Calculated properties

Cs<sub>5</sub>Nb<sub>2</sub>S<sub>4</sub>Cl<sub>9</sub> (Immm), W substituting for Nb, 1 in every 4 substituted by PBEsol → M<sub>tot</sub> per cell 1 μB, largest atomic spin magnetic moment 0.112 μB
graphite (C) (P6<sub>3</sub>/mmc), Zn on a lattice site (site 1 of 2), 1 in every 48 substituted by LDA (remark: doubtful: the moment doesn't fit the electron count, so bands are partly filled on this k-mesh) → M<sub>tot</sub> per cell 1.417 μB, largest atomic spin magnetic moment 0.258 μB
sodium palladium hydride (Na<sub>2</sub>PdH<sub>4</sub>) (I4/mmm), neutral vacancy on the Na sublattice, cell size N<sub>atoms</sub> = 28 by r2SCAN → M<sub>tot</sub> per cell 1 μB, largest atomic spin magnetic moment 0.117 μB
Cs<sub>2</sub>Sr<sub>2</sub>AsSb (P4mm), neutral Sr on the Cs site (14-fold site), cell size N<sub>atoms</sub> = 24 by r2SCAN (remark: doubtful) → M<sub>tot</sub> per cell 0.111 μB, largest atomic spin magnetic moment 0.011 μB
InAl<sub>2</sub>BP<sub>4</sub> (Pm), Sn substituting for P (site 4 of 4), 1 in every 16 substituted by r2SCAN (remark: doubtful) → M<sub>tot</sub> per cell 0.500 μB, largest atomic spin magnetic moment 0.078 μB
Mg2SiTe4 (I-42m), As substituting for Te, 1 in 20 by PBEsol → M<sub>tot</sub> per cell 1 μB, largest atomic spin magnetic moment 0.319 μB
Cu2HgO4 (I41/a), Ag substituting for Hg, 1 in 4 by LDA → M<sub>tot</sub> per cell 0.967 μB, largest atomic spin magnetic moment 0.244 μB
chalcopyrite CdSiAs<sub>2</sub>, Sc substituting for Cd, 1 in every 8 substituted by r²SCAN+D3(BJ)-ATM (remark: doubtful: the moment doesn't fit the electron count, so bands are partly filled on this k-mesh) → M<sub>tot</sub> per cell 0.852 μB, largest atomic spin magnetic moment 0.378 μB
rhombohedral BaTiO<sub>3</sub>, Mg substituting for Ti, 1 in every 7 substituted by r2SCAN → M<sub>tot</sub> per cell 2 μB, largest atomic spin magnetic moment 0.110 μB
lithium tantalum oxide (Li<sub>7</sub>TaO<sub>6</sub>) (R3), Al substituting for Li (site 1 of 3), 1 in every 14 substituted by PBEsol → M<sub>tot</sub> per cell 2 μB
Mg<sub>2</sub>SiO<sub>4</sub> (P-3m1), Ga substituting for Mg (site 1 of 2), 1 in every 12 substituted by AM05+U → M<sub>tot</sub> per cell 0.998 μB, largest atomic spin magnetic moment 0.466 μB
cubic Cu<sub>3</sub>N, Ir substituting for Cu, 1 in every 24 substituted by r²SCAN+rVV10 (remark: doubtful: the moment doesn't fit the electron count, so bands are partly filled on this k-mesh) → M<sub>tot</sub> per cell 1.111 μB, largest atomic spin magnetic moment 0.491 μB
Cd<sub>5</sub>ZnS<sub>3</sub>Se<sub>3</sub> (Cm), neutral vacancy on the Cd sublattice (site 4 of 5), cell size N<sub>atoms</sub> = 24 by LDA (remark: doubtful: the moment doesn't fit the electron count, so bands are partly filled on this k-mesh) → M<sub>tot</sub> per cell 0.500 μB, largest atomic spin magnetic moment 0.079 μB
rock-salt SnTe (Fm-3m), W substituting for Sn, 1 in every 16 substituted by r2SCAN → M<sub>tot</sub> per cell 3.983 μB, largest atomic spin magnetic moment 2.508 μB
beta-Al<sub>2</sub>TiO<sub>5</sub> (Cmcm), Ru substituting for Ti, 1 in every 6 substituted by HLE17 → M<sub>tot</sub> per cell 2 μB, largest atomic spin magnetic moment 1.545 μB